## VFe2Pd9 (P4/mmm, no. 123)
DFT (r2SCAN) results
heat of formation: -0.19 eV per atom

## 2D heterostructure MoTe2/ZrSe3
HSE06 with r2SCAN's spin-orbit shift results
computed E_g(ZrSe3): 1.222 eV
computed E_g(MoTe2): 1.367 eV

## ZnBe3Se4 (P-43m, no. 215)
DFT (r2SCAN) results
static ε_r: 8.1

## CH3N5 (P212121, no. 19)
r2SCAN+rVV10 results
hole effective mass along [010]: 7.7 m_e
effective mass of holes in the c direction: 12 m_e
effective mass of holes in the a direction: 21 m_e

## Sc3Pt2In3 (P-62m)
DFT (r2SCAN) results
worst-axis resistivity scaling figure of merit ρ_0 × λ: 23.8 ×10⁻¹⁶ Ω m²

## CuAlGeTe4 (I-4, no. 82)
r2SCAN + spin-orbit coupling results
remark: The undoped crystal's own electrons and holes change the coefficient by 10 μV/K or more up to 10¹⁸ per cm³ at 300 K, up to 10¹⁹ at 600 K and up to 10²⁰ at 900 K, and the second set's often at heavier doping and lower temperature too. Those values hang on the gap, and on giving electrons and holes the same relaxation time. r2SCAN usually makes a gap too narrow. HSE06 gives these bands a gap of 0.56 eV
σ_aa/τ at zero doping and T = 300 K: 0.037 ×10¹⁸ per Ω m s
σ_aa/τ at zero doping and T = 600 K: 0.47 ×10¹⁸ per Ω m s
σ_aa/τ at zero doping and T = 900 K: 1.6 ×10¹⁸ per Ω m s
intrinsic electrical conductivity in the c direction divided by the relaxation time at 300 K: 0.033 ×10¹⁸ per Ω m s
intrinsic electrical conductivity in the c direction divided by the relaxation time at 600 K: 0.51 ×10¹⁸ per Ω m s
intrinsic electrical conductivity in the c direction divided by the relaxation time at 900 K: 1.7 ×10¹⁸ per Ω m s

## BeTe (110) with a TaIr overlayer
r2SCAN with HSE06 band edges results
remark: this method failed its lab check
Schottky barrier height for electrons: 1.67 eV
Schottky barrier height for holes: 0.74 eV

## Pr3Ni4Ge4 (017) surface (Immm, no. 71)
DFT (r2SCAN) results
CH3 adsorption energy (r2SCAN): -0.09 eV

## FeRu4Ga3 (P4/mmm, no. 123)
DFT (r2SCAN) results
maximum spin moment within an atomic sphere: 3.11 μ_B

## Mn2CuHg (Fm-3m, no. 225), double counting: fixed, bands: r2scan, kelvin: 600
r2SCAN+DMFT at 600 K with a fixed double counting results
magnetic-ion contribution to the states at the poorer edge of the DMFT gap (0 if there is no gap or a wide band sets it): 0.00 %
average long-lived magnetic moment of the Mn atoms from DMFT: 3.60 μ_B

## orthorhombic Y3Ge5, temp. 300 K
DFT (r2SCAN) results
size of cubic forces relative to harmonic forces in per cent for classical thermal motion: 20
percent of heat-carrying phonon scattering due to four-phonon processes: 12
percentage of lattice thermal conductivity from wave-like tunnelling: 24

## CsCl-type HoRh (110)/cubic RbCl (110) stack, fit 3
r2SCAN+rVV10 results
shortest interfacial contact distance: 2.73 angstrom
potential step due to the interface dipole: 1.66 eV

## LuCu2O4 (I41/a, no. 88), -2% [001] uniaxial strain
PBEsol+DMFT results
maximum long-time d-shell magnetic moment in the paramagnetic phase: 0.325 μ_B
largest equal-time local magnetic moment of any d shell: 0.861 μ_B
mass enhancement factor: 2.091

## YAgSe2 (P-421m, no. 113)
DFT (r2SCAN) results
√⟨u²⟩ per Cartesian component for Ag at 298 K: 0.152 angstrom
√⟨u²⟩ per Cartesian component for Y at 298 K: 0.098 angstrom
√⟨u²⟩ per Cartesian component for Se at 298 K: 0.101 angstrom

## Li5CrI8 (Cmmm, no. 65)
r2SCAN+U+rVV10 shifted to the HSE06 gap results
refractive index in the long-wavelength limit: 2.16
ε_∞: 4.67
n at 589 nm: 2.46
Δn (long-wavelength limit): 0.012
birefringence (λ = 589 nm): 0.034
E_onset (direct absorption, α = 1/μm): 2.23 eV

## AgVOF4 (P21/c, no. 14)
DFT (r2SCAN) results
heat of formation: -2.48 eV per atom